Calculated properties

InGaSb2 (Cm)
functional: GGA-PBEsol
unit cell volume: 754.9 Å³
number of formula units Z: 6
volume per atom: 31.45 Å³

LiHoF4 (Cmmm)
functional: r2SCAN+rVV10
unit cell volume (Z = 2): 154.4 Å³